Simulation summary

monolayer SnSe2 on Pt(111)
functional: r²SCAN+rVV10
work of separation without relaxation: 1.850 J/m^2
interlayer distance: 2.161 Å
WF of the contact: 5.822 eV
vacuum level with the sheet relative to that without it: -0.750 eV

orthorhombic Ni$_3$RhSi$_2$ (Pmc2$_1$, #26)
functional: DFT (r2SCAN)
11 component of the elastic stiffness tensor in Voigt notation: 336 GPa
12 component of the elastic stiffness tensor in Voigt notation: 171 GPa
13 component of the elastic stiffness tensor in Voigt notation: 193 GPa
22 component of the elastic stiffness tensor in Voigt notation: 363 GPa
23 component of the elastic stiffness tensor in Voigt notation: 179 GPa
33 component of the elastic stiffness tensor in Voigt notation: 260 GPa

Sb2F7 (P21/m)
functional: r²SCAN+rVV10 shifted to the HSE06 gap
direct-transition absorption onset at α = 1 × 10⁴ cm⁻¹: 5.49 eV
calculated absorption edge offset above E$_g$: 0.14 eV
direct-transition absorption onset at α = 10 × 10⁴ cm⁻¹: 5.67 eV
absorption coefficient at 589 nm from direct transitions: 0.00 per μm
theoretical maximum power conversion efficiency of a 0.5 μm thick solar cell from direct absorption: 0.0 %

rhombohedral CsSmS$_2$ (R$\bar{3}$m, #166), temp. 300 K
functional: r²SCAN+rVV10
3rd-order/2nd-order force ratio in percent for thermal displacements with classical statistics: 21
percent 4-phonon contribution to τ⁻¹ of heat-carrying phonons: 12
tunnelling contribution as a percentage of thermal conductivity: 2